Compound, Space group, Theory, Magnetic moment per formula unit [μB]
SrHg3, P63/mmc, DFT-r2SCAN, 0.00